Simulation summary

Compound & Space group & Case & Functional & Harmonic heat capacity at 298 K by a learned potential [J/(mol K)] \\
\hline
Ba$_{2}$HfNbTe$_{6}$ & P3 & - & PET-MAD, harmonic, at constant volume, on a structure that the potential relaxed and DFT didn't & 245 \\
Y$_{5}$Ga$_{2}$Pb$_{13}$ & Pm & element: Y & a learned potential, harmonic, at constant volume, without any electrons' part, on a structure that the potential relaxed and DFT didn't & 492 \\
Mg2Ti3 & P4/nmm & - & PET-MAD, harmonic, at constant volume, on a structure that the potential relaxed and DFT didn't & 115.0 \\
Ca$_{24}$Sn$_{3}$TeO$_{32}$ & Pm$\bar{3}$m & - & a learned potential, harmonic, at constant volume, without any electrons' part, on a structure that the potential relaxed and DFT didn't & 1224 \\
Cu$_{3}$TaTe$_{3}$S & R3m & - & a learned potential, harmonic, at constant volume, on a structure that the potential relaxed and DFT didn't & 188.8 \\
Al$_{2}$Ti$_{5}$N$_{3}$ & R$\bar{3}$m & - & a learned potential, harmonic, at constant volume, without any electrons' part, on a structure that the potential relaxed and DFT didn't & 192 \\
Na$_{14}$Cu$_{7}$Ti$_{5}$Sn$_{2}$O$_{28}$ & C2/m & - & a learned potential, harmonic, at constant volume, without any electrons' part, on a structure that the potential relaxed and DFT didn't & 1114 \\
Sr$_{3}$RuO$_{5}$ & P4/mbm & - & PET-OMat, harmonic, at constant volume, on a structure that the potential relaxed and DFT didn't & 192.6 \\